Computed values

When Ga4RhNi2Ca in R-3m is calculated with r2SCAN, the interband ε2 (3 eV) is 8.1 and the interband ε2 (5 eV) is 8.7.